Computed values

crystal, symmetry, functional, resistivity scaling figure of merit ρ0 × λ [10⁻¹⁶ Ω m²], product of bulk resistivity and mean free path along the most favourable axis [10⁻¹⁶ Ω m²], ρλ along the worst axis [10⁻¹⁶ Ω m²], current spin polarization (I_maj − I_min)/(I_maj + I_min) [%]
C₄Nb₄Ta, I4/m, DFT (r2SCAN), 15.4, 13.0, 16.9, 0.00